Calculated properties

Crystal, Space group, Method, Remark, Magnetic moment [μB per formula unit]
Nd3P2Te, P-3m1, r²SCAN, 4f moments left out, 0.00